First-principles data

r2SCAN+rVV10 predicts that Au2P2S6 (C2/m, monoclinic) has a second-order elastic constant C44 of 10.0 GPa, a second-order elastic constant C55 of 5.5 GPa, a second-order elastic constant C66 of 14.4 GPa, a second-order elastic constant C15 of 1.8 GPa, a second-order elastic constant C25 of -2.4 GPa and a second-order elastic constant C35 of -0.1 GPa.
r²SCAN predicts that C substituting for N (site 1 of 3) in Ga2AlN3 (P-4m2) (1 in 24) has a lattice constant a of 3.149 angstrom, a lattice parameter c of 13.44 angstrom, a mean dopant-site bond length (CN = 4) of 1.969 angstrom and a ΔV/V (per-atom volumes) of 0.477 %.
r²SCAN gives NaNiPu2S4 (Cmcm, orthorhombic) a Ni 3d contribution to N(EF) in states per eV per Ni atom of 1.21, a Pu 6d contribution to N(EF) in states per eV per Pu atom of 0.11, a Pu 5f contribution to N(EF) in states per eV per Pu atom of 0.69 and a S 3p contribution to N(EF) in states per eV per S atom of 0.071.
r2SCAN with HSE06 band edges gives an In vacancy in ordered In0.75Al0.25P (P-43m, cubic) (Δμ at the growth limit of lowest defect ΔHf) a midgap formation energy of 3.11 eV.
r2SCAN+rVV10 predicts that the (0001) surface of MnPSe3 (R-3) (ending in 3 Se over P) has a work of cleavage of 17.9 meV/Å² and a mean in-plane tensile surface stress of 0.0 N/m.
r²SCAN predicts that Ag2SiP2 (I-42d, tetragonal) has a ΔEf of -0.12 eV per atom.
r²SCAN gives CaAu3Ge (I4mm, tetragonal) a reflectance (λ = 450 nm) of 60 %, a reflectance (λ = 550 nm) of 62 %, a reflectance (λ = 633 nm) of 60 % and a reflectance (λ = 650 nm) of 59 %.
r²SCAN gives Li2Ti3NbN6 (C2/m) a shear modulus of 172 GPa and a tensile modulus of 411 GPa.